Formula & Symmetry & Theory & Net moment [μB per atom] \\
\hline
PtVO4 & I41md & r2SCAN+U & 0.0 \\
VAu8Al2 & Cm & DFT-r2SCAN & 0.0 \\
Lu2Fe3Si5 & P4/mnc & DFT-r2SCAN & 0.0 \\
Ba$_{13}$La$_2$Ti$_{16}$O$_{48}$ & No. 160 & DFT-r2SCAN & 0.0 \\
Sr$_3$CuRhO$_6$ & No. 15 & DFT-r2SCAN & 0.0 \\
Ir$_2$O$_2$F$_3$ & No. 15 & DFT-r2SCAN & 0.0 \\
Ba$_2$Ti$_2$O$_5$ & No. 74 & r2SCAN+U & 0.2 \\
PdHf$_2$O$_6$ & No. 150 & DFT-r2SCAN & 0.0 \\
K₂NaPuBr₆ & P2₁/c & r2SCAN+rVV10 & 0.5 \\
Fe$_2$Si & No. 189 & DFT-r2SCAN & 1.4 \\
V$_4$O$_5$F$_7$ & No. 1 & r2SCAN+U & 0.2 \\
Fe2AlSi & P4/mmm & DFT-r2SCAN & 0.1 \\